Compound & Space group & Functional & Result \\
\hline
Na$_2$RuBr$_6$ & R-3 & r2SCAN+rVV10 & unit-cell volume (hexagonal axes, 27 atoms) 737.9 Å³ \\
HfCuNi & I4mm & PET-OMat-S (machine-learned potential) & cell volume 87.50 Å³; number of formula units Z 2 \\
Zn$_2$SbPO$_6$ & Cmcm & GGA-PBEsol & unit-cell volume (Z = 4) 487.6 Å³ \\
MgGeAs2 & I-42d & Hartree-Fock & unit cell volume (Z = 4) 407.9 Å³ \\